Crystal	Space group	Theory	Result
AlCu	P4/nmm, tetragonal	MACE-MPA-0 (machine-learned potential)	cell volume V (Z = 2) 55.14 Å³; volume per atom 13.79 Å³
W3Mo	Fm-3m	EAM (force field)	cell volume V 254.3 Å³; number of atoms in the cell 16; volume per atom 15.89 Å³